LaRhNP (space group P4/nmm), (100)-oriented surface, 3.9 Å thick; PBEsol+DMFT; maximum PM-phase persistent d-shell moment: 0.007 Bohr magnetons; largest instantaneous d-shell magnetic moment: 1.153 Bohr magnetons
Nb2Ta5 (space group R-3m); PBEsol+DMFT; maximum PM-phase persistent d-shell moment: 0.138 Bohr magnetons; largest instantaneous d-shell magnetic moment: 1.736 Bohr magnetons; quasiparticle mass enhancement: 1.035
MnLa2C2 (space group I4/mmm); PBEsol+DMFT; maximum PM-phase persistent d-shell moment: 2.492 Bohr magnetons; largest instantaneous d-shell magnetic moment: 2.865 Bohr magnetons
Ti2MoZr6N3 (space group C2/m); PBEsol+DMFT; maximum PM-phase persistent d-shell moment: 0.186 Bohr magnetons; largest instantaneous d-shell magnetic moment: 1.794 Bohr magnetons; quasiparticle mass enhancement: 1.082
Cs2CrBr6 (space group Fm-3m), uniaxially strained by +2% along [110]; PBEsol+DMFT; maximum PM-phase persistent d-shell moment: 3.129 Bohr magnetons; largest instantaneous d-shell magnetic moment: 3.368 Bohr magnetons
SrVZnF6 (space group P312); PBEsol+DMFT; maximum PM-phase persistent d-shell moment: 2.994 Bohr magnetons; largest instantaneous d-shell magnetic moment: 3.019 Bohr magnetons
NbSn4S8Se2 (space group P-3m1), Cl replacing Se, on 1 of 6 sublattice sites; PBEsol+DMFT; maximum PM-phase persistent d-shell moment: 0.354 Bohr magnetons; largest instantaneous d-shell magnetic moment: 1.700 Bohr magnetons
FePd5Cu6 (space group Immm); PBEsol+DMFT; maximum PM-phase persistent d-shell moment: 2.776 Bohr magnetons; largest instantaneous d-shell magnetic moment: 2.878 Bohr magnetons